DFT results

Nb₁₅Ru [Pm3̄m, #221], neutral vacancy on the niobium sublattice (V_Nb) (site 1 of 4), 32-atom supercell by TM -> DOS within ~0.4 eV of E_F 1.223 states/eV per atom
Th6Mn23-type Y₆Fe₂₃ [Fm3̄m, #225] by r²SCAN -> magnetization 1.43 T, spin polarization at the Fermi level -9 % [experiment: saturation moment per atom = 1.57 μB (Th6Mn23 type, powder, 4.2 K, Faraday magnetometry)]
Ni [Fm3̄m, #225], u: 7.7, double counting: fixed, bands: pbesol, kelvin: 600 by PBEsol+DMFT at 600 K with U = 7.7 eV and a fixed double counting -> magnetic-ion PDOS normalized to the total DOS at the poorer DMFT gap edge (0 when the gap is absent or determined by a wide band) 0.00 %
Mg₂Pd₃Sb₂ [R3m, #160] by r²SCAN -> plasma energy ħω_p 5.23 eV, rms electron group velocity at E_F 7.12 ×10⁵ m/s, ρ_0λ product 13.1 ×10⁻¹⁶ Ω m², minimum unscreened plasma frequency 5.15 eV, ħω_p (max) 5.27 eV, resistivity–mean free path product along the best axis 12.8 ×10⁻¹⁶ Ω m²
Mn₂Al₂As(112) slab [C2/m, #12] by r²SCAN -> surface formation energy 0.89 J/m²
InGaZnO₄ [P2/m, #10], vacancy–aluminum defect pair (V_Zn–Al_Ga), ordered alloy phase by HSE06 (remark: the host may rearrange around Al_Ga–v_Zn(0); Al_Ga–v_Zn can rearrange into a lower defect; the host may rearrange around v_Zn(0)) -> binding energy E_b (neutral defects, positive if bound) 0.04 eV
RaSrHfZrO₆ [P2₁/m, #11] by r²SCAN -> electron occupation of the 5d subshell per hafnium atom 1.8, centre of gravity of the occupied Hf 5d states with respect to the top of the valence band -2.72 eV, electron occupation of the 4d subshell per zirconium atom 1.8, centre of gravity of the occupied Zr 4d states with respect to the top of the valence band -2.74 eV, electron occupation of the 2p subshell per oxygen atom 5.1, centre of gravity of the occupied O 2p states with respect to the top of the valence band -1.68 eV
RbAuF₆ [R3̄m, #166] by PBEsol -> modulus of rigidity (Hill average) 6.56 GPa, Young's modulus E in the Hill approximation 17.28 GPa, c11 27.51 GPa, c12 12.20 GPa, c13 6.88 GPa, c33 35.15 GPa
wurtz-stannite Li₂CdSnS₄ by r²SCAN -> bulk modulus B_0 39 GPa
Ca₃Ag₃Zn₈ [Immm, #71] by r²SCAN -> average Bader volume per Ca atom 14.1 Å³, average Bader volume per Ag atom 22.2 Å³, average Bader volume per Zn atom 19.4 Å³
Zr₂RhAs [Amm2, #38] by r²SCAN -> DOS at the Fermi level 0.77 per eV per atom
Fe₃PdPt₆ [P2₁/m, #11] by r²SCAN -> ρ × λ (worst axis) 19.1 ×10⁻¹⁶ Ω m², current spin polarization 54 %
tetragonal perovskite PbTiO₃, +1% biaxial strain parallel to (110) by r²SCAN -> out-of-plane strain normal to (110) -0.446 %
LaGeN₂F [Cmcm, #63], -2.4% [100] uniaxial strain by HSE06 -> lowest zone-center optical phonon frequency (negative if imaginary) 56.57 cm^-1
Ca5Ni2In [I4/mcm] by r²SCAN -> density 3.29 g cm⁻³, formation energy with respect to competing phases 35 meV/atom, cohesive energy per atom 2.98 eV/atom, DOS at the Fermi level 0.32 per eV per atom
Zr6RuRh5 [Cmmm] by r²SCAN -> DOS at the Fermi level 0.83 per eV per atom
AgBrCl, neutral Ag vacancy in a sheet, 36-atom cell by r2SCAN+SOC -> work function 6.79 eV
Ti₄VFe [C2/m, #12] by r²SCAN -> C11 199 GPa, C12 84.8 GPa, C13 51.8 GPa, C22 181 GPa, C23 92.0 GPa, C33 196 GPa
Ba₅Sr₂MgZn₂ [P4/mbm, #127] by r²SCAN -> magnitude of the Mg quadrupole coupling constant 1.46 MHz, frequency of the uppermost Mg NQR line 0.424 MHz, electric field gradient V_zz at Zn -2.48 ×10²¹ V/m², asymmetry parameter η of the Zn EFG tensor 0.86, magnitude of the Zn quadrupole coupling constant 7.31 MHz, frequency of the uppermost Zn NQR line 1.98 MHz
Ba₂UO₂(PO₄)₂ [P1̄, #2] by r²SCAN -> vibrational Helmholtz free energy at 50 K 77 meV/atom, vibrational Helmholtz free energy at 100 K 75 meV/atom, vibrational Helmholtz free energy at 200 K 62 meV/atom, vibrational Helmholtz free energy at 298 K 43 meV/atom, vibrational Helmholtz free energy at 600 K -50 meV/atom, vibrational Helmholtz free energy at 1000 K -227 meV/atom
Sc₄ZnAl₃ [R3̄m, #166] by r2SCAN, from the Fermi surface -> ⟨ħω_p⟩ 3.48 eV
K2CuP [Cmcm] by r2SCAN+rVV10 shifted to the HSE06 gap -> calculated absorption edge offset above E_g 0.36 eV, photon energy at which the direct absorption coefficient reaches 10 μm⁻¹ 2.59 eV, direct absorption coefficient at 589 nm 0.45 per μm, photovoltaic efficiency limit of a 0.5 μm film from direct optical transitions 16.5 %
Ca2NiPt3Ge4 [P-4m2] by r²SCAN -> bulk modulus B_0 116 GPa
NaK₃ZrSe₄ [P4̄3m, #215], lattice fixed to that of NaAg₃ZrSe₄ by PBEsol -> lowest zone-center optical phonon frequency (negative if imaginary) -113.8 cm^-1, ε_∞ (isotropic average) 4.627, long-wavelength refractive index n_∞ averaged over polarisation directions 2.151, signed birefringence (n_ε − n_ω) 0.000